DFT results

formula & symmetry & theory & energy above the convex hull [meV atom⁻¹] & cohesive energy of the solid [eV/atom] & DOS at the Fermi level [per eV per atom] & bare electronic specific heat coefficient γ [mJ/(mol K²)] & crystallographic density D$_x$ [g cm⁻³] \\
\hline
Pd$_2$CuIn & Pmmn & r2SCAN & 16 & 4.05 & 0.29 & 2.72 & 10.65 \\